Calculated properties

We ran r²SCAN on ruthenium-99 Mössbauer spectra of O9P3Ru [#14] and found that its isomer shift against Ru metal (Ru) is -0.69 mm/s, its quadrupole coupling (Ru) is -1.57 mm/s, its field gradient Vzz (Ru) is -20.3 ×10²¹ V/m² and its field gradient's asymmetry (Ru) is 0.12.
When CaMg2Pd3 [P4/mmm] is calculated with r²SCAN, the states at the Fermi level per eV per atom of its element (Ca 3d) is 0.37 and the states at the Fermi level per eV per atom of its element (Pd 4d) is 0.16.